Computed values

Our DFT code (r2SCAN) run on 3C-SiC, doped with 10^16.5 cm⁻³ B, grown at 2200 °C with anion share 1 (remark: in holes, at the solubility limit) finished: log₁₀(doping limit/cm⁻³) = 19.65
VASP (PBEsol with hybrid band edges) run on GaAs (dopant: Zn, doping density: 10^18/cm³, growth: 875 °C at anion share 0.45) (remark: in holes, at the solubility limit) finished: log₁₀(doping limit/cm⁻³) = 19.94
VASP (PBEsol with hybrid band edges) run on ZnTe (dopant: As, doping density: 10^16.75/cm³, growth: 500 °C at anion share 0.1) (remark: in holes, at the solubility limit) finished: log₁₀(doping limit/cm⁻³) = 18.14
VASP (PBEsol with hybrid band edges) run on BAs doped to 10^18.5 cm⁻³ with beryllium, grown at 900 °C in 10^−3 bar of hydrogen with the anion chemical potential a fraction 0.25 of the way from the anion-poor to the anion-rich limit, and subsequently annealed at 575 °C (remark: in holes, at the solubility limit) finished: log₁₀(doping limit/cm⁻³) = 19.22
Our DFT code (r2SCAN) run on SnS doped to 10^18 cm⁻³ with sodium, grown at 685 °C in 10^−2.5 bar of hydrogen with the anion chemical potential a fraction 1 of the way from the anion-poor to the anion-rich limit, and subsequently annealed at 275 °C (remark: hydrogen from H2 or its compound with the anion, whichever gives it the lower chemical potential; in holes, at the solubility limit) finished: log₁₀(doping limit/cm⁻³) = 20.72